Simulation summary

[r²SCAN] monoclinic Fe2Pd4Pt3 (C2/m, #12): log moment slope with log volume = 0.20, hydrostatic bulk modulus = 208 GPa